At the r2SCAN+rVV10 level, Mg2NF (001) [I4_1/amd]/Sr2ZnN2 (001) [I4/mmm] shows an ideal work of separation of 0.88 J/m2, a closest atomic contact across the interface of 2.05 Å and an interfacial dipole of 1.34 eV.
According to r2SCAN+rVV10, Ti8C5 (01-12) [R-3m]/SrS (100) [Fm-3m] (remark: this method failed a lab check: work of separation) has an ideal work of separation of 0.997 J/m2.
At the r2SCAN+rVV10 level, Pm-3m PrMg(110) on Fd-3m MgAl2O4(110) (remark: this method failed a lab check: work of separation) shows an ideal work of separation of 1.70 J/m2.
At the r2SCAN+rVV10 level, K2Se3 (110) [Cmc2_1]/CuAlO2 (01-12) [R-3m] shows an ideal work of separation of 0.437 J/m2, a closest atomic contact across the interface of 2.55 Å and an interfacial dipole of -0.845 eV.
According to r2SCAN+rVV10, Sr2B2O5 (001) [P2_1/c]/YCrO3 (100) [Pnma] has an ideal work of separation of 1.28 J/m2, a closest atomic contact across the interface of 2.30 Å and an interfacial dipole of -1.23 eV.
According to r2SCAN+rVV10, XeF4 (10-2) [P2_1/c]/PbZrO3 (100) [Pbam] has an ideal work of separation of 1.20 J/m2, a closest atomic contact across the interface of 1.96 Å and an interfacial dipole of 1.42 eV.
At the r2SCAN+rVV10 level, MgO (100) [Fm-3m]/Cs2O (0001) [R-3m] shows an ideal work of separation of 0.245 J/m2, a closest atomic contact across the interface of 3.66 Å and an interfacial dipole of 0.222 eV.
According to r2SCAN+rVV10, Fm-3m Au(111) on P63mc CuI(0001)A (remark: this method failed a lab check: work of separation) has an ideal work of separation of 0.930 J/m2.
At the r2SCAN+rVV10 level, Fm-3m Rh(111) on Fddd TiSi2(111) shows an ideal work of separation of 4.49 J/m2, a closest atomic contact across the interface of 2.20 Å and a contact potential difference V_CPD of 0.606 eV.
At the r2SCAN+rVV10 level, Fm-3m LaS(100) on C2/c Ba2ZnO3(001) (remark: this method failed a lab check: work of separation) shows an ideal work of separation of 0.838 J/m2.
According to r2SCAN+rVV10, VN (100) [Fm-3m]/AuZn (100) [Pm-3m] has an ideal work of separation of 1.39 J/m2, a closest atomic contact across the interface of 2.15 Å and a contact potential difference V_CPD of -0.33 eV.
At the r2SCAN+rVV10 level, Cr3C2 (001) [Pnma]/Si3N4 (10-10) [P31c] (remark: this method failed a lab check: work of separation) shows an ideal work of separation of 3.17 J/m2.